Simulation summary

- BaRh3Sb2 (C2/m): r²SCAN magnetic moment per formula unit 0.00 μB
- AlBMgO$_{4}$ (No. 62): r²SCAN magnetic moment per formula unit 0.00 μB
- Ba$_{2}$Br$_{5}$Cs (No. 14): r²SCAN+rVV10 magnetic moment per formula unit 0.00 μB
- Ca2CoGe2O7 (P-421m): HSE06 magnetic moment per formula unit 0.00 μB
- Cs2Se (P-3m1): r²SCAN+rVV10 magnetic moment per formula unit 0.00 μB
- Li2IrN (Immm): r²SCAN magnetic moment per formula unit 0.00 μB
- AuCrPPt$_{4}$ (No. 123): AM05 (remark: another spin order may be lower) magnetic moment per formula unit 3.77 μB
- As$_{2}$Cd$_{2}$Se$_{2}$Sr$_{3}$ (No. 166): r²SCANh magnetic moment per formula unit 0.00 μB
- N$_{2}$WZn (No. 194): HSE06+D3 magnetic moment per formula unit 0.00 μB
- TiVO4 (I-4m2): PBE magnetic moment per formula unit 0.99 μB
- BCa$_{3}$N$_{3}$ (No. 123): r²SCAN+rVV10 magnetic moment per formula unit 0.00 μB
- Co2TlO3 (P-1): r²SCAN (remark: another spin order may be lower) magnetic moment per formula unit 4.70 μB